{"formula": "PtSiS", "sg": "Pca2_1, #29", "case": "holes", "xc": "r2SCAN with spin–orbit coupling", "Seebeck coefficient at 600 K and a carrier concentration of 1e+18 cm⁻³ [μV/K]": 679, "Seebeck coefficient at 600 K and a carrier concentration of 1e+19 cm⁻³ [μV/K]": 482, "Seebeck coefficient at 600 K and a carrier concentration of 1e+20 cm⁻³ [μV/K]": 290, "Seebeck coefficient at 600 K and a carrier concentration of 1e+21 cm⁻³ [μV/K]": 124}
{"formula": "SnRhCa2Ge", "sg": "C2/m, #12", "xc": "r2SCAN", "electric field gradient V_zz at Rh [×10²¹ V/m²]": -4.87, "Rh-site field-gradient asymmetry parameter": 0.53, "electric field gradient V_zz at Sn [×10²¹ V/m²]": 12.0, "Sn-site field-gradient asymmetry parameter": 0.20, "electric field gradient V_zz at Ge [×10²¹ V/m²]": 10.7, "Ge-site field-gradient asymmetry parameter": 0.67}
{"formula": "SnCoSc", "sg": "P-62m, #189", "xc": "r2SCAN", "plasma frequency ω_p [eV]": 1.85, "rms Fermi velocity ⟨v_F²⟩^(1/2) [×10⁵ m/s]": 2.49, "product of electrical resistivity ρ and carrier mean free path λ [×10⁻¹⁶ Ω m²]": 39.9, "lowest free-carrier plasma energy [eV]": 1.33, "ω_p,max [eV]": 2.61, "figure of merit ρλ along the optimal transport axis [×10⁻¹⁶ Ω m²]": 22.0}
{"formula": "La3In deposited on β-Ga2O3(001)", "xc": "r2SCAN with HSE06 band edges", "remark": "this method failed its lab check", "Schottky barrier Φ_n [eV]": 0.04, "Schottky barrier Φ_p [eV]": 4.15}
{"formula": "hexagonal perovskite Ir2NiBa3O9", "xc": "r2SCAN", "K_0 [GPa]": 114}
{"formula": "CdBaPF", "sg": "P4/nmm, #129", "xc": "r2SCAN", "number of electrons in occupied 2p states per F atom": 5.7, "occupied F 2p band centre relative to the VBM [eV]": -5.40}
{"formula": "P21/m Pt6Si5(001) on P63/mmc Nb2AlC(0001)", "xc": "r2SCAN+rVV10", "work of separation (WoS) [J/m²]": 4.85, "shortest nearest-neighbour distance across the interface [Å]": 2.46, "work function difference (Pt6Si5 minus Nb2AlC) [eV]": 0.28}
{"formula": "Al2InScN4", "sg": "R3m, #160", "case": "(0001) in-plane biaxial strain of +1%", "xc": "PBEsol", "atomic volume [A^3/atom]": 10.3}
{"formula": "AlIn3Cs4Si2P8", "sg": "P2_12_12, #18", "xc": "r2SCAN+rVV10", "shear modulus [GPa]": 21, "modulus of elasticity [GPa]": 52}
{"formula": "LuOF", "sg": "R-3m, #166", "xc": "PBE0-1/3", "calculated VBM–CBM gap [eV]": 8.47}
{"formula": "FeMnV2", "sg": "P4/mmm, #123", "xc": "r2SCAN", "V–Fe nearest-neighbor distance [Å]": 2.58, "V–Mn nearest-neighbor distance [Å]": 2.58}
{"formula": "YPtZn2Al", "sg": "Imm2", "xc": "r2SCAN", "reflectance dip wavelength [nm]": 480, "R_min at the reflectivity dip [%]": 48}